Computed values

Calculations on TiCo<sub>3</sub>Ga<sub>4</sub> (space group P4/mmm, no. 123) with HISS yield a unit cell volume (Z = 1) of 98.00 Å³.

Calculations on ZnZr<sub>3</sub>N (space group Pmmm, no. 47) with GAM yield a volume of the conventional unit cell (Z = 1) of 90.45 Å³.

With PBEsol, we obtain for alpha-CsSnBr<sub>3</sub> a unit cell volume of 190.4 Å³ and a number of atoms in the cell of 5.

With PET-OMAD-S (machine-learned potential), we obtain for Ge<sub>3</sub>C (space group P3m1, no. 156) a conventional cell volume of 146.8 Å³, a number of atoms in the cell of 8 and a volume per atom of 18.35 Å³.

Calculations on Cs3NaAuI2Cl (space group Pm) with PBEsol yield a unit cell volume (8 atoms) of 367.9 Å³.

Calculations on Lu<sub>3</sub>RhNi<sub>2</sub> (space group P4/mmm, no. 123) with HSE12s yield a conventional cell volume (Z = 1) of 109.9 Å³.

Calculations on InGa<sub>3</sub>Se<sub>4</sub> (space group P3m1, no. 156) with PBE+D3(BJ) yield a cell volume (8 atoms) of 204.4 Å³.

With LDA, we obtain for Zn5STe4 (space group R3m) a unit-cell volume (hexagonal axes, 30 atoms) of 779.6 Å³.

With HISS, we obtain for Ni<sub>2</sub>ZnSn<sub>3</sub>Pb (space group Cm, no. 8) a unit cell volume of 552.3 Å³ and a number of atoms in the cell of 28.

Calculations on ZnGa<sub>2</sub>S<sub>4</sub> (space group Fd-3m, no. 227) with CHGNet 0.3.0 (machine-learned potential) yield a unit cell volume of 1066 Å³ and a number of formula units Z of 8.

With mBEEF, we obtain for ScZnGaGe (space group Pmmm, no. 47) a volume of the conventional unit cell (Z = 1) of 66.69 Å³.

With SevenNet-0 (machine-learned potential), we obtain for Fe<sub>2</sub>Co<sub>2</sub>Ni (space group R3m, no. 160) a cell volume V (hexagonal axes, 15 atoms) of 168.5 Å³.

With PET-MAD-S 1.6 (machine-learned potential), we obtain for CdAlS<sub>2</sub>F (space group P4/mmm, no. 123) a volume of the unit cell of 80.85 Å³, a number of atoms in the cell of 5 and a volume per atom of 16.17 Å³.

Calculations on Ag<sub>3</sub>Cu<sub>3</sub>Sn<sub>2</sub> (space group Pmm2, no. 25) with PBE yield a volume of the conventional unit cell (Z = 1) of 137.3 Å³ and a volume per atom of 17.16 Å³.

Calculations on Hf<sub>2</sub>ZrS<sub>5</sub>Se (space group Cm, no. 8) with PET-OMat-S+D3(BJ) (machine-learned potential) yield a cell volume of 398.2 Å³ and a number of atoms in the cell of 18.

With r2SCAN, we obtain for CaCo<sub>2</sub>Si<sub>2</sub> (space group I4/mmm, no. 139) a unit cell volume (Z = 2) of 147.7 Å³.

Calculations on MgZnS<sub>2</sub> (space group Pnma, no. 62) with r²SCAN+D3(BJ)-ATM yield a unit cell volume of 314.9 Å³ and a number of formula units Z of 4.

With AM05, we obtain for TlPbI3 (space group Cmcm) a cell volume V of 810.8 Å³ and a number of atoms in the cell of 20.

With r2SCAN, we obtain for ErAu<sub>4</sub> (space group I4/m, no. 87) a unit cell volume of 187.5 Å³, a number of formula units Z of 2 and a volume per atom of 18.75 Å³.

Calculations on SrErF<sub>5</sub> (space group C2/c, no. 15) with r2SCAN yield a volume of the unit cell (Z = 4) of 371.8 Å³ and a volume per atom of 13.28 Å³.

With PBEsol, we obtain for RhCo<sub>3</sub>Ag<sub>2</sub> (space group P1, no. 1) a unit cell volume (Z = 1) of 79.05 Å³ and a volume per atom of 13.18 Å³.

With EAM (force field), we obtain for MoWAu4 (space group Amm2) a unit cell volume (12 atoms) of 209.9 Å³.

Calculations on RuNiAl<sub>2</sub> (space group P4/mmm, no. 123) with MS0 yield a unit cell volume of 50.18 Å³, a number of atoms in the cell of 4 and a volume per atom of 12.54 Å³.

Calculations on NaNO (space group C2/m, no. 12) with r²SCAN+rVV10 yield a unit cell volume of 136.0 Å³ and a number of formula units Z of 4.